DFT (r2SCAN) predicts that Ca2Ni3ZnAs4 [P-4m2] has a ρλ along the worst axis of 40.8 ×10⁻¹⁶ Ω m².

DFT (r2SCAN) gives ScPd<sub>8</sub>Bi<sub>2</sub> intermetallic [C2/m, no. 12] a ρλ along the worst axis of 25.5 ×10⁻¹⁶ Ω m².